[DFT (r2SCAN)] cubic Fr2RbRuF6 (Fm-3m): formation energy = -2.61 eV per atom